Calculated properties

Task: estimate the HSE06 hybrid DFT result for Ba₂GeMg₃ (space group R3̄m).
Answer: ΔH_f -0.2 eV per atom

Q: What does HSE06 hybrid DFT give for Fe₄MnPd₃ (space group P4/mmm) (remark: doubtful: it includes the strain energy of another functional's geometry)?
A: The ΔH_f is -0.2 eV per atom.

Q: What does r2SCAN meta-GGA give for Ga₂Hf₆Ir (space group P6̄2m)?
A: The ΔH_f is -0.5 eV per atom.

Q: What does r²SCAN+D3(BJ) give for P2Se (space group P21/m)?
A: The ΔH_f is 0.0 eV per atom.

Q: What does vdW-DF-C09 give for RuCo2Ni2Si10 (space group R3m) (remark: doubtful: it includes the strain energy of another functional's geometry)?
A: The ΔH_f is -0.4 eV per atom.

Q: What does r²SCAN-L give for CoFeSi₄ (space group I422) (remark: doubtful: it includes the strain energy of another functional's geometry)?
A: The ΔH_f is -0.1 eV per atom.

Q: What does r²SCAN+rVV10 give for CsRb3Np2S6 (space group C2/m)?
A: The ΔH_f is -1.7 eV per atom.

Q: What does r²SCAN+rVV10 give for B₃BiS₆ (space group Pa3̄)?
A: The ΔH_f is -0.5 eV per atom.

Q: What does vdW-DF give for ordered In₀.₈Al₀.₂As₀.₂Sb₀.₈ (space group R3m) (remark: doubtful: it includes the strain energy of another functional's geometry)?
A: The ΔH_f is -0.2 eV per atom.

Task: estimate the r2SCAN meta-GGA result for Cu₂La₂Si₃ (space group Cmcm).
Answer: ΔH_f -0.6 eV per atom

Task: estimate the HSE06 hybrid DFT result for Pb₃Si₅ (space group R3m).
Answer: ΔH_f 0.4 eV per atom

Task: estimate the r2SCAN meta-GGA result for MoNpO₆Tl (space group P3̄1c).
Answer: ΔH_f -2.3 eV per atom

Task: estimate the r2SCAN meta-GGA result for RhSbTe (space group P21/c).
Answer: ΔH_f -0.6 eV per atom

Task: estimate the RPBE result for FeLa₄Sb₂Se₁₀ (space group Pbcm).
Answer: ΔH_f -1.2 eV per atom

Q: What does DFT-LDA give for mercury selenogallate (space group P4̄2m)?
A: The ΔH_f is -0.5 eV per atom.

Task: estimate the HSE06 hybrid DFT result for copper monoxide (space group P4₂/mmc) (remark: doubtful: it includes the strain energy of another functional's geometry).
Answer: ΔH_f -0.4 eV per atom
As measured, CuO (tenorite, C2/c) has a formation enthalpy of -165.3 kJ/mol (298 K).

Task: estimate the r2SCAN meta-GGA result for As₂BaCuLi (space group I4̄m2).
Answer: ΔH_f -0.8 eV per atom

Q: What does MS0 give for ordered W₀.₂₅Mo₀.₇₅S₁.₅Te₀.₅ (space group P3m1) (remark: doubtful: it includes the strain energy of another functional's geometry)?
A: The ΔH_f is -0.6 eV per atom.

Task: estimate the HSE06 hybrid DFT result for Na2S5 (space group Pccn) (no spin).
Answer: ΔH_f -0.5 eV per atom
When Na2S5 (Pnma) is measured, the formation enthalpy is -410 kJ/mol (298.15 K).

Q: What does MACE-MPA-0 (machine-learned potential) give for Pd₅Se₂Sn (space group I4/mmm) (remark: doubtful: it includes the strain energy of another functional's geometry)?
A: The ΔH_f is -0.4 eV per atom.

Task: estimate the r²SCAN+SOC result for GaPt₂Sc (space group I4/mmm).
Answer: ΔH_f -1.0 eV per atom

Task: estimate the r²SCAN+rVV10 result for alpha-zirconium tungstate.
Answer: ΔH_f -2.6 eV per atom

Q: What does DFT-LDA give for MgO₃Pd (space group R3̄) (remark: doubtful: it includes the strain energy of another functional's geometry)?
A: The ΔH_f is -1.8 eV per atom.

Q: What does r²SCAN+U give for CoO₆TaW (space group P4₂nm)?
A: The ΔH_f is -2.4 eV per atom.

Q: What does r²SCAN+rVV10 give for S₃Sr₂Y (space group I4/mmm)?
A: The ΔH_f is -2.4 eV per atom.

Task: estimate the r2SCAN meta-GGA result for Cu₂O₁₅V₆ (space group P1̄).
Answer: ΔH_f -2.3 eV per atom

Task: estimate the HSE06 hybrid DFT result for CGe₄ (space group C2/m) (remark: doubtful: it includes the strain energy of another functional's geometry).
Answer: ΔH_f 0.4 eV per atom

Task: estimate the r²SCAN+rVV10 result for MgO₄SnZr (space group P2₁/c).
Answer: ΔH_f -2.8 eV per atom

Task: estimate the HSE06 hybrid DFT result for Al₆MoO₁₂ (space group R3̄).
Answer: ΔH_f -2.7 eV per atom

Task: estimate the HSE06 hybrid DFT result for Ti3NbC3N (space group Amm2) (remark: doubtful: it includes the strain energy of another functional's geometry).
Answer: ΔH_f -1.2 eV per atom

Q: What does r²SCAN+rVV10 give for MgGa2S2Te2 (space group C2)?
A: The ΔH_f is -0.8 eV per atom.

Task: estimate the vdW-DF-cx result for Cr₅Ga₂Zr (space group P4̄m2) (remark: doubtful: it includes the strain energy of another functional's geometry).
Answer: ΔH_f 0.0 eV per atom